Calculated properties

Within r²SCAN+rVV10, VOF (Cmmm) is found to have a volume of the unit cell (Z = 4) of 129.2 Å³. Within DFT-PBEsol, SrNiO2 (P4/mmm) is found to have a unit cell volume of 50.35 Å³, a number of atoms in the cell of 4 and a volume per atom of 12.59 Å³. Within DFT-PBE, Cu3Au-type PtNi3 is found to have a unit cell volume (Z = 1) of 48.84 Å³. Within r²SCAN+rVV10, Cs2NaAs7 (P21/c) is found to have a conventional cell volume (Z = 4) of 1297 Å³. CoNi3Cu2 (P4mm) was studied in DFT-PBEsol, where its cell volume (Z = 1) equals 64.06 Å³. Fe7Sn4 (P-6m2) was studied in DFT-PBE, where its unit cell volume (Z = 1) equals 172.1 Å³. HgBrF (Pmmn) was studied in r²SCAN+D4, where its cell volume equals 143.3 Å³ and its number of formula units Z equals 2. IrCu (P4mm) was studied in vdW-DF, where its volume of the conventional unit cell (6 atoms) equals 83.72 Å³. Cs4TaSb3N8 (P-4) was studied in DFT (r2SCAN), where its unit cell volume equals 332.6 Å³ and its number of atoms in the cell equals 16. In3SbTe2 (Immm) was studied in r²SCAN+rVV10, where its unit cell volume (12 atoms) equals 346.1 Å³ and its volume per atom equals 28.84 Å³. Within r²SCAN+rVV10, rock-salt SrS is found to have a unit-cell volume of 217.8 Å³ and a number of formula units Z of 4. Sr5Mg (P4/mmm) was studied in PET-OMat-S (machine-learned potential), where its volume of the conventional unit cell (Z = 1) equals 293.6 Å³ and its volume per atom equals 48.93 Å³.